Within rev-vdW-DF2, GeSnSe2 [#12] is found to have a conventional cell volume of 207.5 Å³ and a number of formula units Z of 2.
AlRhNiZn [#44] was studied in MACE-MPA-0 (machine-learned potential), where its conventional cell volume (8 atoms) equals 104.1 Å³ and its volume per atom equals 13.01 Å³.
CsTi3Bi3 [C2/m] was studied in r2SCAN+rVV10, where its conventional cell volume equals 781.2 Å³, its number of formula units Z equals 4 and its volume per atom equals 27.90 Å³.
LiYAg2Sb2 [#164] was studied in r2SCAN, where its conventional cell volume (6 atoms) equals 133.3 Å³.
Within r2SCAN+rVV10, CsRbBa3PtHfTa2O13 [#63] is found to have a conventional cell volume (88 atoms) of 1300 Å³.
YAlH6 [#166] was studied in GAM, where its conventional cell volume (hexagonal axes) equals 215.3 Å³ and its number of atoms in the cell equals 24.
Within PBEsol, SrAuGa2Sn [#44] is found to have a conventional cell volume of 228.0 Å³, a number of atoms in the cell of 10 and a volume per atom of 22.80 Å³.
Within r2SCAN, Sr2AuGa7 [#99] is found to have a conventional cell volume of 209.8 Å³ and a number of formula units Z of 1.
Within r2SCAN+SOC, Ca2MgAu4Ga3 [#115] is found to have a conventional cell volume of 205.5 Å³, a number of atoms in the cell of 10 and a volume per atom of 20.55 Å³.
Within r2SCAN+D3(BJ), TaOI2 [C2/m] is found to have a conventional cell volume of 431.9 Å³ and a number of formula units Z of 4.
Ruddlesden-Popper Ba2ZrO4 was studied in WC, where its conventional cell volume (Z = 2) equals 234.2 Å³.
CrS2 [#166] was studied in rev-vdW-DF2 (remark: doubtful), where its conventional cell volume (hexagonal axes) equals 155.3 Å³, its number of formula units Z equals 3 and its volume per atom equals 17.26 Å³.